We ran DFT (PBE) on Zr2FeB2 (#127) and found that its unit-cell volume is 127.0 Å³, its number of formula units Z is 2 and its volume per atom is 12.70 Å³. We ran DFT (r2SCAN) on CdSn3S3Te (#160) and found that its unit-cell volume (hexagonal axes) is 769.6 Å³, its number of formula units Z is 3 and its volume per atom is 32.07 Å³. When CaAu2Sn7 (#139) is calculated with hybrid DFT (HSE06), the unit-cell volume (20 atoms) is 525.8 Å³. We ran PET-OMAD-S (machine-learned potential) on RhZnSn (#216) and found that its unit-cell volume is 221.0 Å³, its number of formula units Z is 4 and its volume per atom is 18.41 Å³. We ran DFT (r2SCAN) on Sc5ZrN6 (#12) and found that its unit-cell volume is 275.3 Å³ and its number of atoms in the cell is 24. We ran HSE12+SOC on LiHg2AlSe4 (#82) and found that its unit-cell volume is 410.7 Å³, its number of formula units Z is 2 and its volume per atom is 25.67 Å³. When Ag3AsSe3 (#161) is calculated with DFT (PBE), the unit-cell volume (hexagonal axes, Z = 6) is 1048 Å³ and the volume per atom is 24.96 Å³. We ran PET-MAD-S 1.6+D3(BJ) (machine-learned potential) on MgSnO2 (P4mm) (remark: doubtful: it relaxed to a cell whose proportions differ from the given one's by over 8%) and found that its unit-cell volume (4 atoms) is 71.65 Å³. We ran LAK on rubidium dihydrogen phosphate (#122) and found that its unit-cell volume (32 atoms) is 407.4 Å³. We ran revTPSS on Al3BAs4 (#160) and found that its unit-cell volume (hexagonal axes, 24 atoms) is 497.8 Å³. We ran DFT (PBEsol) on Bi2PbHfO6 (#25) and found that its unit-cell volume is 169.3 Å³ and its number of atoms in the cell is 10. We ran SevenNet-0 (machine-learned potential) on Mn4CoCu7Al4 (#215) and found that its unit-cell volume is 206.0 Å³, its number of atoms in the cell is 16 and its volume per atom is 12.88 Å³.